Calculated properties

With r2SCAN+rVV10, we obtain for Sn(100) on TiSi(110) (FeB structure) a work of separation of 1.66 J/m², a work of adhesion (at most twice the metal's surface energy) of 1.19 J/m², a contact angle of 0 degrees and a spacing of 1.89 Å.
Calculations on antisite P on the Se sublattice in Al3 Cu1 P2 Se2 [P-4m2] with r2SCAN with HSE06 band edges yield a unpaired electrons (charge 0) of 1 and a unpaired electrons (charge -1) of 0.00.
With r2SCAN, we obtain for Mn1 O6 Rh1 Sr2 [I4/m] a mean spins with what they induce (Mn) of 4.09 μB.
With r2SCAN, we obtain for Fe2 Ge3 Mn3 [P63/mcm] a mean phonon frequency (Mn) of 170 cm-1, a mean phonon frequency (Fe) of 203 cm-1 and a mean phonon frequency (Ge) of 185 cm-1.